Formula  Space group  Functional  Atomic volume [Å3/atom]
Sr3NiPd8  P-6m2  PBEsol  18.4